YCuSeS (P3m1) (at 300 K) was studied in DFT (r2SCAN), where its lattice thermal conductivity equals 3.4 W m-1 K-1, its k_L (no isotope scattering) equals 3.5 W m-1 K-1, its κ_ph with boundary scattering for 100 nm grains equals 1.9 W m-1 K-1, its lattice thermal diffusivity equals 1.9 mm²/s, its C_V equals 1.79 MJ/(m³ K) and its mode-heat-capacity-weighted average anharmonic linewidth as a percentage of frequency equals 3.8.

Within DFT (r2SCAN), KNaRuF6 (P-31c) is found to have a mean Bader charge on potassium atoms of 0.92 e, a mean Bader charge on sodium atoms of 0.91 e, a mean Bader charge on ruthenium atoms of 2.20 e and a mean Bader charge on fluorine atoms of -0.67 e.

Sn-site Al (Al_Sn) (4-fold site) in MgIr2Sn2 (P2/c, no. 13) (1 in 12) was studied in hybrid DFT (HSE06) (remark: doubtful: it includes the strain energy of another functional's geometry), where its ΔE_sub equals -0.68 eV.

Ag2Hf2O5 (C2/m) (no spin) was studied in DFT (r2SCAN), where its atomic volume equals 14.5 Å3/atom.

Within perturbation theory (r2SCAN), Ag2GaBSe4 (I-4, no. 82) (temperature: 600, bands: hse06, carriers: holes, doping: 19) is found to have an electronic contribution to the dielectric constant as entered in AMSET of 8.0.

ScGa2 (Imma, no. 74) was studied in DFT (r2SCAN), where its Drude plasma frequency in the a direction equals 4.0 eV, its plasma energy ħω_p in the b direction equals 4.9 eV and its c-axis plasma frequency equals 4.1 eV.

Ra6TeS5 (C2/m, no. 12) was studied in r2SCAN+rVV10, where its E_form equals -2.21 eV/atom.

Within r2SCAN+rVV10 and r2SCAN, Ba4SrTe5 (I4/mmm, no. 139) is found to have a Fröhlich electron-phonon coupling parameter for holes of 2.08, a hole polaron binding energy of 38 meV, a polaron-renormalised hole mass of 0.99 m_e and an average LO phonon energy of 18 meV.

Within DFT (r2SCAN), Y2Pd4CuGa3 (P-4m2, no. 115) is found to have a PDOS(E_F) of yttrium 4d orbitals per eV per atom of Y of 0.78, a PDOS(E_F) of palladium 4d orbitals per eV per atom of Pd of 0.18, a PDOS(E_F) of copper 3d orbitals per eV per atom of Cu of 0.11, a PDOS(E_F) of gallium 4s orbitals per eV per atom of Ga of 0.044 and a PDOS(E_F) of gallium 4p orbitals per eV per atom of Ga of 0.47.

Within DFT (r2SCAN), ScZrAu2Ga2 (P-6m2, no. 187) is found to have a CIE L* of 76, a CIE 1976 a* coordinate of 1, a b* of 5 and a CIELAB chroma of 5.

Within DFT (r2SCAN), La2AgIn (Pmm2, no. 25) is found to have a CIE L* of 80, a CIE 1976 a* coordinate of 0.00, a b* of 6 and a CIELAB chroma of 6.

MoSn2 (Fddd, no. 70) was studied in r2SCAN+rVV10, where its atomic volume equals 20.6 Å3/atom.

Within DFT (r2SCAN), BaSi2As2 (P4_2mc, no. 105) is found to have a per-axis u_rms of Si at T = 0 K of 4.9 pm, a per-axis u_rms of Si at T = 300 K of 8.5 pm, a per-axis u_rms of As at T = 0 K of 4.2 pm, a per-axis u_rms of As at T = 300 K of 8.9 pm, a per-axis u_rms of Ba at T = 0 K of 4.2 pm and a per-axis u_rms of Ba at T = 300 K of 11.0 pm.

Within DFT (r2SCAN), Pt2GaSb (P-6m2, no. 187) is found to have an unsigned quadrupole coupling constant (QCC) of Sb of 40.9 MHz and a Sb NQR frequency ν_NQR (highest line) of 12.3 MHz.

CaBi2IrO8 (Cmmm) was studied in DFT (r2SCAN), where its bismuth 6s occupation number per atom equals 1.3, its centre of gravity of the occupied Bi 6s states with respect to the Fermi energy equals -9.40 eV, its bismuth 6p occupation number per atom equals 1.1, its centre of gravity of the occupied Bi 6p states with respect to the Fermi energy equals -5.01 eV, its iridium 5d occupation number per atom equals 6.2 and its centre of gravity of the occupied Ir 5d states with respect to the Fermi energy equals -4.65 eV.

Within DFT (PBEsol), PbGe3Si (Imm2, no. 44) (on the lattice of SnGe3Si) is found to have a minimum optical phonon frequency ω_min at the Γ point (imaginary modes negative) of 26.18 1/cm.

RbIn(SeO4)2 (R-3, no. 148) was studied in DFT (r2SCAN), where its average second-order on-site IFC of Rb atoms equals 24 N/m, its average second-order on-site IFC of In atoms equals 261 N/m, its average second-order on-site IFC of Se atoms equals 947 N/m and its average second-order on-site IFC of O atoms equals 268 N/m.

cesium hexabromotungstate(V) (R3m, no. 160) was studied in r2SCAN+U+rVV10, where its magnetic moment per atom equals 0.12 Bohr magnetons per atom.

CuCo5Se8 (F-43m, no. 216) was studied in DFT (r2SCAN), where its intraband plasma frequency equals 1.89 eV, its rms band velocity at the Fermi level equals 3.14 ×10⁵ m/s, its product of electrical resistivity ρ and carrier mean free path λ equals 45.9 ×10⁻¹⁶ Ω m² and its spin polarization of the current equals 99 %.

Within HSE06 + SOC, monoclinic germanium phosphide is found to have a σ/τ (undoped, best-conducting axis, 600 K) of 0.00027 ×10¹⁸ per Ω m s, a σ/τ (undoped, best-conducting axis, 900 K) of 0.018 ×10¹⁸ per Ω m s, a σ_2/τ (undoped, 600 K) of 0.00015 ×10¹⁸ per Ω m s, a σ_2/τ (undoped, 900 K) of 0.011 ×10¹⁸ per Ω m s, an undoped electrical conductivity over relaxation time along the third principal axis at 600 K of 0.00012 ×10¹⁸ per Ω m s and an undoped electrical conductivity over relaxation time along the third principal axis at 900 K of 0.0069 ×10¹⁸ per Ω m s.

Within DFT (r2SCAN), Ba3MgMn6Cu2As6Te2 (Imm2, no. 44) is found to have a decomposition energy (negative if stable) of 53 meV/atom and a cohesive energy of 3.69 eV/atom.

Within hybrid DFT (HSE06), the Sc–B complex (Sc_Al–B_Al) in 2H-aluminum nitride is found to have a (0/+) CTL above the VBM of 0.83 eV, a (0/+) CTL below the CBM of 4.77 eV, a (−/0) CTL above the VBM of 5.52 eV and a (−/0) CTL below the CBM of 0.07 eV.

YAl7N8 (Cm, no. 8) was studied in DFT (r2SCAN), where its wavenumber of the most intense Raman band equals 749 1/cm, its Raman peak area percent (strongest line) equals 8, its scattering efficiency of the strongest Raman line equals 22 ×10⁻⁹ per cm per sr, its spectrally integrated Raman efficiency (all bands) equals 280 ×10⁻⁹ per cm per sr and its directionally averaged high-frequency permittivity equals 4.62.

The Hf–C complex (Hf_Al–C_Al) in alpha-alumina was studied in hybrid DFT (HSE06) (remark: C_Al–Hf_Al(-2) has rearranged away from the named sites), where its net spin magnetic moment m_s at defect charge -2 equals 0 μB.